At the DFT (r2SCAN) level, LaMg₄Pd₂ (space group Cmmm, No. 65) shows a ratio of absorption cross-section to particle volume for a small sphere suspended in water at wavelengths of 400 to 700 nm of 26 μm²/μm³ and a ratio of absorption cross-section to particle volume for a small sphere suspended in water at wavelengths of 700 to 1350 nm of 3.4 μm²/μm³. At the DFT (r2SCAN) level, Ba₂GeIn₃Pt₄ (space group P4̄m2, No. 115) shows an EFG Vzz (Ba) of 2.03 ×10²¹ V/m², an asymmetry parameter of the electric field gradient at Ba of 0.92, a Ba NQCC (absolute value) of 11.6 MHz, a max. NQR freq. (Ba) of 6.57 MHz, an EFG Vzz (Ge) of -3.01 ×10²¹ V/m² and an asymmetry parameter of the electric field gradient at Ge of 0.00. According to DFT (r2SCAN), Ir₂Sn₂Sr (space group I4/mmm, No. 139) has an interband imaginary permittivity ε″ at 0.5 eV of 14, an interband imaginary permittivity ε″ at 0.75 eV of 21, an interband imaginary permittivity ε″ at 1 eV of 20, an interband imaginary permittivity ε″ at 1.25 eV of 20, an interband imaginary permittivity ε″ at 1.5 eV of 21 and an interband imaginary permittivity ε″ at 2 eV of 14. According to SevenNet-0 (machine-learned potential), PdV₆W (space group I4/mmm, No. 139) has a GH of 16.92 GPa, a Hill-averaged Young's modulus of 49.37 GPa, a C11 of 220.8 GPa, a C12 of 194.9 GPa, a C13 of 177.8 GPa and a C33 of 252.6 GPa. At the r2SCAN+rVV10 level, Sr2CdSnCl8 (space group P2/m) shows a volume per atom of 29.4 Å3/atom. According to DFT (r2SCAN), La4Cu5As8 (space group Amm2) has an enthalpy of formation of -0.93 eV atom⁻¹. According to DFT (r2SCAN), Ir2NiRhAl2 (space group P4mm) (at 5 GPa) has a density of electronic states g(E) within roughly 0.4 eV on either side of the Fermi level of 0.855 states/eV per atom. According to r2SCAN+rVV10, Cs2MgPu2Se6 (space group C2/m) has a Mg NQCC (absolute value) of 0.491 MHz and a max. NQR freq. (Mg) of 0.133 MHz. At the DFT (r2SCAN) level, F₆RhSn (space group P1̄, No. 2) shows a single-crystal elastic constant C24 of -12.7 GPa, a single-crystal elastic constant C25 of 9.1 GPa, a single-crystal elastic constant C26 of -3.0 GPa, a single-crystal elastic constant C34 of 10.0 GPa, a single-crystal elastic constant C35 of -6.7 GPa and a single-crystal elastic constant C36 of -4.1 GPa. According to DFT (r2SCAN), La2RhIrSn4 (space group Amm2) has a D(EF) of 0.44 per eV per atom. At the r2SCAN+rVV10 level, Ga₂O₆Sr₃ (space group P2₁, No. 4) (remark: or more) shows an effective hole mass mh* along the direction of largest mass of 50 m₀. At the DFT (LDA) level, CCr₂PtW (space group P4/mmm, No. 123) (-0.5% biaxial strain in the (001) plane) shows a computed energy band gap of 0.00 eV. According to DFT (r2SCAN), O₇P₂Re (space group P1̄, No. 2) has a volume per atom of 13.3 Å3/atom. At the DFT (r2SCAN) level, Ba₂PdSr₆ (space group Fm3̄m, No. 225) shows an EFG Vzz (Ba) of 0.00 ×10²¹ V/m², an EFG Vzz (Sr) of -3.71 ×10²¹ V/m², an asymmetry parameter of the electric field gradient at Sr of 0.00, a Sr NQCC (absolute value) of 27.4 MHz, a max. NQR freq. (Sr) of 4.56 MHz and an EFG Vzz (Pd) of 0.00 ×10²¹ V/m². According to hybrid DFT (HSE06), Bi₂Pd₄Sb₂Zr₃ (space group I4̄2m, No. 121) has a computed energy band gap of 0.59 eV. At the DFT (r2SCAN) level, Ge₃O₉RbTa (space group P6̄c2, No. 188) shows an average Bader volume of Rb of 27.7 Å³, an average Bader volume of Ge of 7.9 Å³, an average Bader volume of Ta of 8.9 Å³ and an average Bader volume of O of 16.9 Å³.